| compound | space group | theory | largest electronic linear electro-optic coefficient r^el [pm/V] |
|---|---|---|---|
| tetragonal Ag₂GaSbSe₄ | I-4, no. 82 | r²SCAN and r²SCAN+rVV10 | 3.07 |
| tetragonal BaSrHf₂O₆ (barium strontium hafnium oxide) | I-42m, no. 121 | r2SCAN meta-GGA | 0.15 |